Computed values

Crystal  Symmetry  Functional  Result
Zr4N4AtI3  Fmm2  HSE06+D3  unit cell volume (48 atoms) 1195 Å³
Sc3Si5  P-62m  r²SCAN  unit cell volume (8 atoms) 134.0 Å³
La₄Y₆PdPt₃  P1  PET-OMat-S (machine-learned potential)  conventional cell volume (14 atoms) 398.9 Å³; volume per atom 28.50 Å³
TlIn₂F₇  Cmmm  r2SCAN+rVV10  volume of the conventional unit cell 301.6 Å³; number of formula units Z 2
PdSe  P4₂/m  r²SCAN  cell volume V 320.8 Å³; number of atoms in the cell 16
DyRuGeSi  P2₁/m  r²SCAN  conventional cell volume (8 atoms) 145.4 Å³
HoGaO₃  Ia3̄  r²SCAN  cell volume V (160 atoms) 1931 Å³
BaSrPt₂As₂  P3̄m1  GGA-PBE  volume of the conventional unit cell 154.5 Å³; number of formula units Z 1
ordered Na₀.₅Li₀.₅In₀.₅Ga₀.₅S₂  C2  r²SCAN  cell volume V 373.5 Å³; number of atoms in the cell 16
TiTa₂  I4/mmm  N12  unit-cell volume 103.6 Å³; number of atoms in the cell 6; volume per atom 17.26 Å³
TiHfCN  P4/mmm  WC  unit cell volume 43.31 Å³; number of formula units Z 1
Zr₈In₄Cd₃Ga  I4/mmm  PET-OMat-S (machine-learned potential)  cell volume (32 atoms) 690.8 Å³